Computed values

| Crystal | Space group | Functional | Remark | Result |
|---|---|---|---|---|
| orthorhombic As2K2Ni | Cmcm | HSE06+SOC | - | undoped Seebeck coefficient (900 K) -652 μV/K |
| rhombohedral As2Cu3K3 | R-3m | r²SCAN+SOC | The undoped crystal's own electrons and holes change the coefficient by 10 μV/K or more up to 10¹⁸ per cm³ at 900 K, and the second set's often at heavier doping and lower temperature too. Those values hang on the gap, and on giving electrons and holes the same relaxation time. r2SCAN usually makes a gap too narrow. HSE06 gives these bands a gap of 2.04 eV | undoped Seebeck coefficient (a, 900 K) -654 μV/K; undoped Seebeck coefficient (c, 900 K) -454 μV/K |
| MgHg2CdTe4 | I-42m | r²SCAN+SOC | The undoped crystal's own electrons and holes change the coefficient by 10 μV/K or more up to 10¹⁸ per cm³ at 600 K and up to 10¹⁹ at 900 K, and the second set's often at heavier doping and lower temperature too. Those values, of which some even have their sign reversed, hang on the gap, and on giving electrons and holes the same relaxation time. r2SCAN usually makes a gap too narrow. HSE06 gives these bands a gap of 0.85 eV | undoped Seebeck coefficient (300 K) -663 μV/K; undoped Seebeck coefficient (600 K) -319 μV/K; undoped Seebeck coefficient (900 K) -209 μV/K |
| tetragonal In2SeTe2 | I4_1md | r²SCAN+SOC | - | undoped Seebeck coefficient (a, 900 K) 198 μV/K; undoped Seebeck coefficient (c, 900 K) -597 μV/K |